Computed values

Formula	Symmetry	Case	Functional	Result
monoclinic platinum tin sulfide (PtSnS4)	C2/m, no. 12	600 K	r2SCAN+rVV10	cubic anharmonicity of the forces at classical thermal amplitudes as a percentage of the harmonic term 20; 4ph percentage of the scattering rate of heat-carrying modes 9; percentage of lattice thermal conductivity from wave-like tunnelling 1
hexagonal dysprosium ruthenium boride (DyRu2B)	P6222, no. 180	-	r²SCAN	E_f -0.32 eV atom⁻¹
tetragonal calcium copper tin selenide (CaCu2SnSe4)	I-4, no. 82	-	HSE06	computed energy gap 1.00 eV
Mg3ZnGe8	R-3m	-	HSE06	cell volume per atom 20.7 Å^3/atom